rhombohedral Al7 Cu2 Hf3 (R-3m) / DFT (r2SCAN) / unit cell volume (hexagonal axes): 577.8 Å³ / number of atoms in the cell: 36
CdIr3 (Imm2) / MACE-MPA-0 (machine-learned potential) / cell volume V: 124.2 Å³ / number of atoms in the cell: 8